Calculated properties

Cu3Pt2Ni (P3m1, No. 156)
functional: DFT (r2SCAN)
remark: another spin order may be lower
net magnetic moment: 1.03 μB per formula unit

CaHgSi (F-43m, No. 216)
functional: r2SCAN+rVV10
net magnetic moment: 0.00 μB per formula unit